ZnSnP$_{2}$ (110) [I$\bar{4}$2d] covered by Ba$_{3}$SnO (110) [Pm$\bar{3}$m] | r2SCAN+rVV10 | smallest cross-interface atomic separation 2.83 angstrom | interfacial dipole -2.77 eV
AlP (110) [F$\bar{4}$3m] covered by Ni$_{3}$P (110) [I$\bar{4}$] | r2SCAN+rVV10 | smallest cross-interface atomic separation 2.18 angstrom | interfacial dipole 0.00 eV
P63/mmc Ti2AlN(0001) on C2/c SrGa4O7(110) | r2SCAN+rVV10 | smallest cross-interface atomic separation 2.09 angstrom | interfacial dipole 1.85 eV
P4/mmm BaNb7O9(001) on P63mc InN(11-20) | r2SCAN+rVV10 | smallest cross-interface atomic separation 2.22 angstrom | interfacial dipole -1.09 eV
Ga$_{2}$Te$_{5}$ (100) [I4/m] covered by Zr (10$\bar{1}$0) [P6$_{3}$/mmc] | r2SCAN+rVV10 | smallest cross-interface atomic separation 2.75 angstrom | interfacial dipole -1.88 eV
MgCN$_{2}$ (01$\bar{1}$2) [R$\bar{3}$m] covered by WB$_{2}$ (0001) [P6$_{3}$/mmc] | r2SCAN+rVV10 | smallest cross-interface atomic separation 2.00 angstrom | interfacial dipole 1.64 eV
BN (0001) [P6$_{3}$/mmc] covered by AuSn (0001) [P6$_{3}$/mmc] | r2SCAN+rVV10 | smallest cross-interface atomic separation 3.05 angstrom | interfacial dipole 0.80 eV
La$_{2}$O$_{2}$Se (0001) [P$\bar{3}$m1] covered by TaB$_{2}$ (0001) [P6/mmm] | r2SCAN+rVV10 | smallest cross-interface atomic separation 2.01 angstrom | interfacial dipole 2.34 eV
NaAlF$_{4}$ (010) [Cmcm] covered by ScAl$_{3}$ (110) [Pm$\bar{3}$m] | r2SCAN+rVV10 | smallest cross-interface atomic separation 2.31 angstrom | interfacial dipole 1.61 eV
AlAs (110) [F$\bar{4}$3m] covered by YbSi$_{2}$ (10$\bar{1}$1) [P6/mmm] | r2SCAN+rVV10 | smallest cross-interface atomic separation 2.58 angstrom | interfacial dipole -0.79 eV
AgAuF$_{4}$ (100) [I4/mcm] covered by AlGaAs$_{2}$ (001) [P$\bar{4}$m2] [zincblende (100)] | r2SCAN+rVV10 | smallest cross-interface atomic separation 1.79 angstrom | interfacial dipole -1.30 eV
Fm-3m Al(100) on Ia-3 In2O3(110) | r2SCAN+rVV10 | smallest cross-interface atomic separation 1.77 angstrom | interfacial dipole 0.398 eV